DFT results

When Sr2Pd4InSn (space group P-3m1) is calculated with r²SCAN, the plasma frequency ω_p is 5.57 eV, the Fermi velocity v_F (rms) is 7.81 ×10⁵ m/s, the product of electrical resistivity ρ and carrier mean free path λ is 13.0 ×10⁻¹⁶ Ω m², the ħω_p,min is 2.63 eV, the maximum plasma energy ħω_p is 6.57 eV and the product of resistivity and electron mean free path along the most favourable axis is 9.70 ×10⁻¹⁶ Ω m².
When CaAg8Te6 (space group R-3) is calculated with r2SCAN+rVV10, the plasma frequency ω_p is 2.42 eV, the Fermi velocity v_F (rms) is 3.39 ×10⁵ m/s, the product of electrical resistivity ρ and carrier mean free path λ is 30.6 ×10⁻¹⁶ Ω m², the ħω_p,min is 2.36 eV, the maximum plasma energy ħω_p is 2.45 eV and the product of resistivity and electron mean free path along the most favourable axis is 29.7 ×10⁻¹⁶ Ω m².